First-principles data

At the r2SCAN meta-GGA level, orthorhombic ReTb3B7 (Cmcm, #63) shows a bulk modulus of 175 GPa.